Simulation summary

PdBaTe (I4$_1$md)
functional: r²SCAN+rVV10 and r²SCAN
average ion-clamped dielectric constant: 10.70

ZrHfSr$_2$O$_6$ (Fm-3m)
functional: r2SCAN meta-GGA
average ion-clamped dielectric constant: 4.14